- tetragonal TaNi₁₄Ga [P4/mmm, No. 123]: r²SCAN with spin–orbit coupling Ta orbital moment for magnetization along the c axis -0.007 μ_B
- cubic Pt₇Ge [Fm3̄m, No. 225]: r2SCAN mean atomic volume 15.3 Å^3/atom
- tetragonal YBiO₂I₂ [P4mm, No. 99]: r²SCAN shifted to the HSE06 gap with spin–orbit coupling n(0) 2.47, high-frequency dielectric constant ε∞ 6.09, index of refraction at 589 nm 2.69, long-wavelength birefringence 0.188, Δn at 589 nm 0.271, direct absorption edge (α = 1 μm⁻¹) 2.42 eV
- hexagonal KLaO₂ [P6₃/mmc, No. 194]: r²SCAN shifted to the HSE06 gap direct absorption edge (α = 1 μm⁻¹) 5.30 eV, computed absorption threshold measured from the band-gap energy 0.06 eV, direct absorption edge (α = 10 μm⁻¹) 5.70 eV, direct-transition absorption coefficient α(589 nm) 0.00 per μm, theoretical maximum power conversion efficiency of a 0.5 μm thick solar cell from direct absorption 0.0 %
- orthorhombic C₃H₅N₃O₈ [Cmc2₁, No. 36]: r²SCAN+rVV10 shifted to the HSE06 gap refractive index along the a axis at 589 nm 1.69, real part of the refractive index for E ∥ b at 589 nm 1.71, refractive index along the c axis at 589 nm 1.59
- orthorhombic BaH₂P₂O₆·2H₂O [C222₁, No. 20]: r2SCAN Bader partial charge averaged over Ba sites 1.73 e, Bader partial charge averaged over H sites 0.63 e, Bader partial charge averaged over P sites 3.03 e, Bader partial charge averaged over O sites -1.45 e
- cubic BaRuIn₃ [Pm3̄m, No. 221]: r2SCAN computed band gap Eg 0.00 eV
- hexagonal ScNi₂Ge [P6₃/mmc, No. 194]: r2SCAN number of 3d electrons per scandium atom in filled states 1.9, band center ε_3d − EF of occupied Sc states -2.17 eV, number of 3d electrons per nickel atom in filled states 8.9, band center ε_3d − EF of occupied Ni states -2.01 eV, number of 4s electrons per germanium atom in filled states 1.4, band center ε_4s − EF of occupied Ge states -9.50 eV
- trigonal MgSnTe₂ [P3m1, No. 156]: HSE06 computed direct gap Eg^dir 1.83 eV, computed band gap in the presence of spin-orbit coupling 1.53 eV, computed spin-orbit-corrected direct band-gap energy 1.66 eV
- cubic W₇Mo₂₄Fe [Fm3̄m, No. 225]: r2SCAN compression modulus 277 GPa
- K2PdS2 [Cmc21]: r²SCAN+D3(BJ)-ATM (remark: doubtful) harmonic mean of the directional hole effective masses 1.576 m_e
- hexagonal BaIn₂Bi₂ [P6₃/mmc, No. 194]: r²SCAN+rVV10 electric field gradient Vzz at Ba 1.39 ×10²¹ V/m², EFG asymmetry (Ba) 0.00, size of the Ba NMR quadrupolar coupling CQ 7.91 MHz, highest nuclear quadrupole resonance frequency of barium 3.96 MHz, electric field gradient Vzz at In -9.40 ×10²¹ V/m², EFG asymmetry (In) 0.00